compound  space group  functional  result
cobalt platinum fluoride CoPtF6  R-3, no. 148  HSE06 hybrid DFT  unit-cell volume (hexagonal axes, 24 atoms) 312.7 Å³
gold cadmium tin telluride Au2CdSnTe4  I-42m, no. 121  OFR2  unit-cell volume 519.5 Å³; number of formula units Z 2; volume per atom 32.47 Å³
Ni-In-Au-Zn compound Ni8In3AuZn4  Immm, no. 71  PET-OMat-S (machine-learned potential)  unit-cell volume 437.3 Å³; number of atoms in the cell 32
strontium lutetium oxide Sr2Lu6O11  C2/m, no. 12  r2SCAN meta-GGA  unit-cell volume (76 atoms) 1059 Å³
calcium osmium oxide CaOs2O6  P-31m, no. 162  r2SCAN meta-GGA  unit-cell volume (9 atoms) 116.7 Å³
Hg-Al compound Hg2Al  P6_3mc, no. 186  DFT (PBEsol)  unit-cell volume 132.2 Å³; number of atoms in the cell 6; volume per atom 22.03 Å³
Ba2LuInAu2Te6  C2/m, no. 12  DFT (PBEsol)  unit-cell volume 720.0 Å³; number of atoms in the cell 24
rhombohedral germanium selenide  -  r2SCAN+rVV10  unit-cell volume (hexagonal axes) 137.8 Å³; number of formula units Z 3